Computed values

With r²SCAN+rVV10 shifted to the HSE06 gap, we obtain for the gallium zirconium chloride Ga₃ZrCl₇ (Cm, #8) a refractive index in the long-wavelength limit of 2.10, an optical dielectric constant of 4.41, a n(589 nm) of 2.22, a Δn (long-wavelength limit) of 0.089, a double refraction for 589 nm light of 0.129 and an Abbe no. of 11.
With r²SCAN+DMFT at 600 K with a fixed double counting, we obtain for the tantalum iron arsenide TaFeAs (Pnma, #62) a relative DMFT spectral weight of the magnetic ions at the poorer gap edge (taken as 0 for no gap or a gap set by a wide band) of 0.00 %.
Calculations on Mg2Au2Al (P4/mbm) with r2SCAN yield a mean Bader charge on magnesium atoms of 1.60 e, a mean Bader charge on gold atoms of -2.24 e and a mean Bader charge on aluminum atoms of 1.28 e.
Calculations on the C_O defect in BaSi₄O₉ (P321, #150) (Wyckoff position 6g (0.26, 0.74, 0.68)) with HSE06 yield a (+2/+1) charge transition level above the VBM of 2.38 eV, a (+2/+1) charge transition level below the CBM of 4.07 eV, a (-1/-2) charge transition level above the VBM of 4.66 eV and a (-1/-2) charge transition level below the CBM of 1.80 eV.
With PBEsol, we obtain for ZrSc2Pt3Hg3 (Amm2) a near-Fermi-level density of states (DOS, window half-width ≈ 0.2 eV) of 0.721 states/eV per atom.
With vdW-DF2, we obtain for KNbO3 (P4mm) (+1.8% shear strain between [110] and [001]) an E(ε) − E(0) of -0.202 meV per atom and a τ of 1.000 GPa.
With r2SCAN, we obtain for the cobalt aluminum germanide CoAl₆Ge₂ (P6̄2m, #189) a plasma energy of 4.90 eV, a √⟨v_F²⟩ of 9.25 ×10⁵ m/s, a bulk resistivity × electron mean free path of 19.4 ×10⁻¹⁶ Ω m², a lowest Drude plasma frequency of 3.79 eV, a maximum plasma energy ħω_p of 6.60 eV and a resistivity × MFP along the best axis of 11.2 ×10⁻¹⁶ Ω m².
With HSE06 + spin-orbit coupling, we obtain for elemental phosphorus (P3̄m1, #164) a number density of carriers of each sign without doping at 600 K of 5.1e+16 cm⁻³ and a number density of carriers of each sign without doping at 900 K of 1.2e+18 cm⁻³.
Calculations on the Mg-In-Bi compound Mg₈In₂Bi (C2/m, #12) with r2SCAN yield an interband imaginary permittivity ε″ at 0.5 eV of 137, an interband imaginary permittivity ε″ at 0.75 eV of 81, an interband imaginary permittivity ε″ at 1 eV of 63, an interband imaginary permittivity ε″ at 1.25 eV of 42, an interband imaginary permittivity ε″ at 1.5 eV of 33 and an interband imaginary permittivity ε″ at 2 eV of 21.
Calculations on the thallium barium ruthenium oxide TlBa₂RuO₆ (C2/m, #12) with r2SCAN yield a splitting between the top valence band and the next same-spin band of 0.00 eV.
Calculations on Al₂AgLiTe₂Se₂ (C2, #5) with PBEsol (remark: doubtful) yield a hole eff. mass (directional harmonic avg.) of 0.479 mₑ.
Calculations on copper(II) metavanadate (P1̄, #2) with MACE-MPA-0+D3(BJ) (machine-learned potential) yield an average volume per atom of 12.3 Å3/atom.